Computed values

r2SCAN+rVV10 shifted to the HSE06 gap run on BaAgKCl4 [P2_1/m] finished: E_onset (direct absorption, α = 1/μm) = 4.99 eV, calculated absorption onset relative to the band gap = 0.34 eV, E_onset (direct absorption, α = 10/μm) = 6.10 eV, α at 589 nm (direct transitions only) = 0.00 per μm, photovoltaic efficiency limit of a 0.5 μm film from direct optical transitions = 0.0 %